{"formula": "cubic Lu₃MgO", "sg": "Pm3̄m, no. 221", "xc": "HSE06", "cell volume V (5 atoms) [Å³]": 105.1, "volume per atom [Å³]": 21.01}
{"formula": "Mg3Zn5S8", "sg": "P3m1", "xc": "r2SCAN", "volume of the conventional unit cell [Å³]": 331.1, "number of formula units Z": 1}